Within r2SCAN, Zr15MnSi16 (C2) is found to have a volume of 17.5 Å³ per atom. Within r2SCAN, the 237Np Mössbauer spectrum of KNpF4 (Cmmm) is found to have an isomer shift against NpAl2 (Np) of 38 mm/s. Within PBEsol, LaMoSbO6 (P312) is found to have an elastic constant C33 of 131.6 GPa, an elastic constant C44 of 53.55 GPa, a Poisson's ratio (Hill average) of 0.335, a longitudinal speed of sound in a polycrystal of 5.541 km/s, a transverse speed of sound in a polycrystal of 2.760 km/s and an elastic Debye temperature of 379.6 K. Ca2Cu3 (Immm) was studied in r2SCAN, where its resistivity times mean free path along worst axis equals 18.8 ×10⁻¹⁶ Ω m². RhZn8 (I4/mmm) was studied in r2SCAN, where its elastic constant (C11) equals 161 GPa, its elastic constant (C12) equals 72.0 GPa, its elastic constant (C13) equals 111 GPa, its elastic constant (C33) equals 137 GPa, its elastic constant (C44) equals 63.8 GPa and its elastic constant (C66) equals 32.6 GPa. Within r2SCAN+rVV10, K2CuRhBr6 (Fm-3m) is found to have an electron density of states mass of 0.74 m_e, an effective density of conduction states at 300 K of 1.6e+19 per cm³, a distance to the next conduction band of 2.12 eV, a hole mass of 0.63 m_e, a hole density of states mass of 5.7 m_e and an effective density of valence states at 300 K of 3.4e+20 per cm³. A barium vacancy in Ba2Nb2O7 (Cmc2_1) (4a position with (x, y, z) = (0, 0.05, 0)) was studied in r2SCAN with HSE06 band edges, where its zero phonon line (electron capture at charge +1) equals 3.18 eV, its relaxation energy (electron capture at charge +1) equals 1.18 eV, its mean phonon energy (electron capture at charge +1) equals 88 meV, its lower bound on the Huang Rhys factor (electron capture at charge +1) equals 13.4, its classical barrier to nonradiative capture (electron capture at charge +1) equals 0.85 eV and its emission peak if radiative (electron capture at charge +1) equals 2.00 eV. LiAg3 (P6_3/mmc) was studied in r2SCAN, where its volume equals 16.6 Å³ per atom.